We ran PW91 on Zr2Ni [I4/mcm, no. 140] and found that its unit cell volume (12 atoms) is 220.3 Å³.